Computed values

Crystal & Functional & Relative permittivity ε$_r$ (electronic contribution, averaged over directions) & Long-wavelength refractive index n$_∞$ averaged over polarisation directions & Signed birefringence (n$_ε$ − n$_ω$) & lab value \\
\hline
tetragonal hafnia & PBEsol & 5.133 & 2.266 & -0.105 & HfO2 (phase not stated): electronic permittivity = 4 (refractive index squared), refractive index = 2.122 (at 589 nm) \\